rhombohedral PbCd2HfO6 (#146); r2SCAN meta-GGA; atomic volume 13.2 A^3/atom
tetragonal LiCuInAlTe4 (#82); r2SCAN meta-GGA; atomic volume 30.0 A^3/atom
SnSi5 (R32); PET-OMat-S (machine-learned potential); atomic volume 22.5 A^3/atom
orthorhombic Be2Cd2SeTe3 (#38); HISS+SOC; atomic volume 26.6 A^3/atom
Ba3MgO (Pm-3m); r2SCAN+rVV10; atomic volume 34.5 A^3/atom
PbSnTe2 (P4/mmm); rev-vdW-DF2; atomic volume 34.8 A^3/atom
Fe3B (P42/n); r2SCAN meta-GGA; atomic volume 9.9 A^3/atom
rhombohedral TaNSe (#166); r2SCAN+rVV10; atomic volume 16.5 A^3/atom
trigonal RbLiGeF6 (#149); PBE0; atomic volume 15.7 A^3/atom
monoclinic N2S3Cl2 (#4), spin polarization neglected; r2SCAN+rVV10; atomic volume 20.9 A^3/atom
hexagonal CsRbPdGe2 (#187); OFR2; atomic volume 43.2 A^3/atom
orthorhombic Zr3N2 (#71); r2SCAN meta-GGA; atomic volume 14.7 A^3/atom